First-principles data

Crystal; Symmetry; Case; Theory; Remark; Result
orthorhombic BaTb2ZnO5; Pnma, No. 62; at 300 K; DFT-r2SCAN; -; "frequency ω at which the normalized cumulative κL of 100 nm grains reaches 50% 59 1/cm; frequency ω at which the normalized cumulative κL of 100 nm grains reaches 90% 216 1/cm"
tetragonal PtCu6Au; P4/mmm, No. 123; -; DFT-r2SCAN; -; Fermi-level density of states g(EF) in the presence of SOC 0.23 per eV per atom
tetragonal AgAl2AsSe2; I-4m2, No. 119; -; DFT-PBEsol; without LO-TO splitting; highest Γ-point phonon frequency 394 1/cm
orthorhombic SrCr10O15; Cmce, No. 64; -; r2SCAN+U; -; effective mass of electrons 9.00 mₑ
MgPdAuSn; F-43m; -; DFT-r2SCAN; -; "450 nm reflectance 63 %; 550 nm reflectance 61 %; 633 nm reflectance 58 %; 650 nm reflectance 57 %"
orthorhombic BaBiO2I; Cmcm, No. 63; -; DFT-r2SCAN; -; "c-axis electron effective mass 0.41 mₑ; electron effective mass along a 0.54 mₑ; electron effective mass along [010] 2.5 mₑ"
SrNi5Sn3; Cmcm; -; DFT-r2SCAN; -; mean atomic volume 17.9 Å³ per atom
monoclinic SmDyBr3; C2/m, No. 12; -; r2SCAN+rVV10 shifted to the HSE06 gap; 4f levels left out; "calculated energy difference ΔE (absorption onset minus band gap) 0.16 eV; direct absorption onset at α = 10 μm⁻¹ 1.41 eV; direct absorption coefficient at 589 nm 22 per μm; theoretical maximum power conversion efficiency of a 0.5 μm thick solar cell from direct absorption 28.0 %"
PbBiMnO4; P21; -; r2SCAN+U; -; "maximum local moment m_max 3.40 Bohr magnetons; Js 0.41 T; energy gain of the FM state over the most stable alternative spin configuration 3 meV per magnetic atom"
monoclinic Rb2KTlCl6; P2_1/c, No. 14; -; r2SCAN+rVV10; -; "mh* (∥ b) 8.6 mₑ; hole effective mass at 13 degrees from the crystallographic a direction 9.9 mₑ; effective mass of holes at 13° to the ab-plane normal 17 mₑ"
cubic Mo3Cr; Fm-3m, No. 225; -; DFT-r2SCAN; -; "imaginary part of the interband dielectric function at 3 eV 27; imaginary part of the interband dielectric function at 5 eV 18"
orthorhombic MnPd3Ni4; Immm, No. 71; on the lattice of MnPd3Cu4; DFT-r2SCAN; -; "avg. NN distance rNN 2.552 Å; average Ni-site bond length (12 nearest neighbors) 2.627 Å"
trigonal ordered GaTe0.5Se0.5; P3m1, No. 156; neutral vacancy on the selenium sublattice (V_Se) (site 3 of 3), 36-atom cell; rev-vdW-DF2; -; calculated energy gap between occupied and unoccupied states 0.120 eV
C7H10O5; P1; at 1 GPa; revPBE0; -; calculated bandgap energy 7.39 eV
orthorhombic BaCu2SiS4; I222, No. 23; -; DFT-r2SCAN; -; "size of the S NMR quadrupolar coupling CQ 16.0 MHz; highest zero-field quadrupole resonance frequency of the S nuclei 8.53 MHz"
orthorhombic EuMgF4; Cmcm, No. 63; -; DFT-r2SCAN; -; calculated bandgap energy 0.78 eV